First-principles data

With r²SCAN, we obtain for ordered Hf0.875Ti0.125O2 (P-1, No. 2) (T = 300 K) a phonon frequency below which 50% of the heat is carried of 58 cm^-1 and a phonon frequency below which 90% of the heat is carried of 173 cm^-1.